{"formula": "ordered Ba0.75Ca0.25Zn", "sg": "P4/mmm", "xc": "r2SCAN", "volume-normalized absorption cross section of a small nanosphere in water (400–700 nm) [μm²/μm³]": 37, "volume-normalized absorption cross section of a small nanosphere in water (700–1350 nm) [μm²/μm³]": 7.0}
{"formula": "Zn2AgBO4", "sg": "I-42m", "xc": "r2SCAN", "Fröhlich polaron constant α of conduction electrons": 1.11, "electron polaron binding energy E_p [meV]": 74, "electron-polaron mass m_pol [m_e]": 0.37, "Fröhlich polaron coupling constant for holes": 2.67, "binding energy of the hole polaron [meV]": 181, "polaronic hole mass [m_e]": 2.9}
{"formula": "AsSO5", "sg": "P-1", "xc": "HSE06", "calculated direct band gap [eV]": 3.03, "calculated energy gap including spin-orbit interaction [eV]": 3.02}
{"formula": "Zn11Hf3", "sg": "Immm", "xc": "r2SCAN", "average volume per atom [A^3/atom]": 15.5}
{"formula": "ordered YSe0.25S0.75", "sg": "Pm-3m", "xc": "r2SCAN", "mean ε2 over 800–2500 nm (interband only, no Drude term)": 2.0}
{"formula": "Yb2CdB2O6", "sg": "C2/m", "xc": "r2SCAN", "resistivity × MFP, worst axis [×10⁻¹⁶ Ω m²]": 154}
{"formula": "Pt9RuMn2", "sg": "P4/mmm", "xc": "r2SCAN", "resistivity × MFP, worst axis [×10⁻¹⁶ Ω m²]": 13.9, "charge-current spin polarization P_j [%]": 23}
{"formula": "PdNiAs", "sg": "P-62m", "xc": "HSE06", "formation energy [eV per atom]": -0.45}
{"formula": "Sc2ZrNi4Ge4", "sg": "Immm", "xc": "r2SCAN", "density of electronic states at ε_F [per eV per atom]": 0.57}
{"formula": "SnTiS3", "sg": "P21/m", "xc": "r²SCAN+rVV10", "layer exfoliation energy [meV Å⁻²]": 19.4, "layer exfoliation energy (ΔE_exf) [meV atom⁻¹]": 48, "E_exf (lower-energy stacking) [meV Å⁻²]": 19.7, "monolayer density of states at the Fermi level [per eV per atom]": 0.17, "valence–conduction band overlap in the monolayer [eV]": 0.10}
{"formula": "KNaLiP", "sg": "R3m", "xc": "PBEsol", "polycrystalline shear modulus in the Voigt-Reuss-Hill approximation [GPa]": 11.86, "Young's modulus (Voigt–Reuss–Hill average) [GPa]": 29.18, "C11 [GPa]": 52.58, "C12 [GPa]": 12.01, "C13 [GPa]": 5.99, "C33 [GPa]": 23.19}
{"formula": "MoCoNiSi6", "sg": "Imm2", "xc": "MACE-MPA-0 (machine-learned potential)", "remark": "without LO-TO splitting", "highest-frequency Γ mode without LO–TO splitting [1/cm]": 361}
{"formula": "In2Ag5F12", "sg": "C2/m", "xc": "r²SCAN shifted to the HSE06 gap", "long-wavelength index of refraction": 2.09, "high-frequency dielectric constant": 4.36, "optical anisotropy Δn in the long-wavelength limit": 0.845, "Δn at 589 nm": 3.338, "absorption threshold for vertical transitions at α = 1 μm⁻¹ [eV]": 1.70}
{"formula": "MgSi2B12", "sg": "Pnma", "xc": "r2SCAN", "Pugh's ratio B/G": 1.15, "longitudinal elastic wave velocity (v_l) [km s⁻¹]": 12.3, "transverse wave speed c_T [km s⁻¹]": 7.77, "mean sound speed [km s⁻¹]": 8.55, "Debye temperature [K]": 1206, "minimum lattice thermal conductivity κ_min [W m⁻¹ K⁻¹]": 3.5}
{"formula": "Zr5Si2C3", "sg": "R-3m", "xc": "PBEsol", "lowest optical phonon frequency at Γ (imaginary shown as negative) [1/cm]": 75.59}
{"formula": "TbRbTe2", "sg": "R-3m", "xc": "r²SCAN+rVV10", "nearest-neighbour Tb–Te distance [Å]": 3.11, "nearest-neighbour Rb–Te distance [Å]": 3.61}